First-principles data

crystal & space group & method & result \\
\hline
TiAl$_{2}$Ge & I4/mmm, tetragonal & DFT-LDA & unit cell volume (Z = 2) 119.6 Å³ \\
Sn$_{2}$STe$_{3}$ & P$\bar{3}$m1, trigonal & optPBE-vdW & unit cell volume 380.0 Å³; number of formula units Z 2; volume per atom 31.67 Å³ \\
LiTl$_{2}$In$_{3}$F$_{12}$ & P2$_{1}$/c, monoclinic & r2SCAN+rVV10 & unit cell volume (Z = 2) 545.4 Å³; volume per atom 15.15 Å³ \\
Bi2Se3 & R-3c & r2SCAN meta-GGA & unit cell volume (hexagonal axes) 944.4 Å³; number of formula units Z 6 \\
Cu$_{3}$AgHg$_{2}$Si$_{2}$Se$_{4}$Te$_{4}$ & C2, monoclinic & DFT (PBEsol) & unit cell volume 817.4 Å³; number of atoms in the cell 32 \\
MgPd$_{5}$S & P4/mmm, tetragonal & r2SCAN meta-GGA & unit cell volume (7 atoms) 106.6 Å³ \\
PdZn$_{3}$ & I4/mmm, tetragonal & r2SCAN meta-GGA & unit cell volume (Z = 4) 221.8 Å³; volume per atom 13.86 Å³ \\
WAs & I4$_{1}$md, tetragonal & DFT (PBEsol) & unit cell volume (8 atoms) 128.3 Å³; volume per atom 16.04 Å³ \\